NiGaAlO4 in Imma | r2SCAN+U | rms vibrational amplitude of Ni in the a direction at 298 K 0.057 Å | root-mean-square displacement of nickel atoms along b at 298 K 0.058 Å | r.m.s. amplitude of thermal vibration of Ni along the c-axis at T = 298 K 0.058 Å | rms vibrational amplitude of Ga in the a direction at 298 K 0.057 Å | root-mean-square displacement of gallium atoms along b at 298 K 0.056 Å | r.m.s. amplitude of thermal vibration of Ga along the c-axis at T = 298 K 0.055 Å
CsCl-type TiCu | r²SCAN | wavelength of the dip in R(λ) 720 nm | minimum reflectance of the dip 45 %